Computed values

Ti₂CO [#166]; PBEsol; unit cell volume (hexagonal axes, Z = 3): 117.5 Å³
luberoite (Pt₅Se₄); r2SCAN+D4; unit cell volume: 334.6 Å³; number of atoms in the cell: 18
Fe3Pt [P-6m2]; r2SCAN; unit cell volume (4 atoms): 53.04 Å³; volume per atom: 13.26 Å³
NbVB₂ [#6]; r2SCAN; unit cell volume (4 atoms): 41.08 Å³
BaMg₂AsBi [#156]; r2SCAN; unit cell volume: 152.3 Å³; number of formula units Z: 1
Hf2WSi6 [C222]; PBEsol; unit cell volume (Z = 2): 266.7 Å³; volume per atom: 14.82 Å³
Hg2ZnS3 [Cmc21]; r2SCAN+rVV10; unit cell volume: 558.2 Å³; number of atoms in the cell: 24; volume per atom: 23.26 Å³
SrMgNiGa [#160]; HSE12; unit cell volume (hexagonal axes, 12 atoms): 281.8 Å³